Calculated properties

Al$_4$MnN$_5$ (space group I$\bar{4}$), (3 1 2) slab; DFT-r2SCAN; surface energy γ: 2.07 J m-2
Ni$_2$Pd$_3$ (space group P$\bar{3}$m1), (10$\bar{1}$0) slab; DFT-r2SCAN; surface energy γ: 1.70 J m-2
SrHf2ZrN4 (space group R-3m), (01-18) surface; DFT-r2SCAN; surface energy γ: 1.23 J m-2
Al$_2$CoRu$_2$ (space group I4/mmm), (1 0 1) slab, 9.0 Å thick film; DFT-r2SCAN; surface energy γ: 2.68 J m-2
Ge$_4$Mn$_4$Zr$_3$ (space group Immm), (1 1 0) slab; DFT-r2SCAN; surface energy γ: 1.72 J m-2
NiGaSi (space group F-43m), (331) surface, no spin; DFT-r2SCAN; surface energy γ: 1.49 J m-2
BeGeTi (space group P6$_3$/mmc), (20$\bar{2}$3) slab; DFT-r2SCAN; surface energy γ: 1.77 J m-2
CsS$_6$Sn$_4$Tl$_3$ (space group R3), (13$\bar{4}$1) slab; r2SCAN+rVV10 (remark: perhaps lowered by a distortion); surface energy γ: 0.24 J m-2
CuLu$_3$Se$_7$Si (space group P6$_3$), (10$\bar{1}$2) slab; DFT-r2SCAN; surface energy γ: 0.63 J m-2
Cs3AsTe3 (space group C2/c), (010) surface; r2SCAN+rVV10; surface energy γ: 0.24 J m-2
CsRbAuCl (space group R3m), (11-20) surface, 7.2 Å film; vdW-DF-cx (remark: doubtful: it includes the strain energy of another functional's geometry); surface energy γ: 0.33 J m-2
Sc4CSn2 (space group I4/mmm), (001) surface, 22.2 Å film; MS0 (remark: doubtful: it includes the strain energy of another functional's geometry); surface energy γ: 0.70 J m-2
BaO$_3$Zr (space group Imma), (1 0 1) slab; r2SCAN+rVV10; surface energy γ: 1.36 J m-2
rock-salt LaSb, (1 0 0) slab; DFT-r2SCAN; surface energy γ: 0.54 J m-2
Tl$_3$Yb (space group Pm$\bar{3}$m), (1 1 1) slab, 5.4 Å thick film; DFT-PBEsol; surface energy γ: 0.51 J m-2
Ca$_2$LaNdO$_4$ (space group Imma), (0 0 1) slab; DFT-r2SCAN; surface energy γ: 0.82 J m-2